DFT results

| Crystal | Symmetry | Theory | Result |
|---|---|---|---|
| velikite (Cu2HgSnS4) | - | r2SCAN meta-GGA | unit-cell volume (Z = 2) 341.2 Å³; volume per atom 21.33 Å³ |
| ilmenite NaNbO3 | - | MACE-MPA-0 (machine-learned potential) | unit-cell volume (hexagonal axes, 30 atoms) 405.8 Å³ |
| zirconium niobium telluride (ZrNbTe4) | C2/m, #12 | r2SCAN+D4 | unit-cell volume 350.6 Å³; number of formula units Z 2; volume per atom 29.22 Å³ |
| AlGaN2 | P3m1 | DFT (PBE) | unit-cell volume (8 atoms) 89.57 Å³ |